Calculated properties

Crystal  Space group  Functional  Result
K2ClBr  P4/mmm  PET-OMAD-S (machine-learned potential)  volume of the conventional unit cell 113.1 Å³; number of atoms in the cell 4
LaWN2  P4/mmm  DFT (PBEsol)  volume of the conventional unit cell (4 atoms) 56.05 Å³